Computed values

formula & symmetry & theory & static dielectric constant \\
\hline
AgBC4P4 & P-43m & DFT-PBEsol & 4.1 \\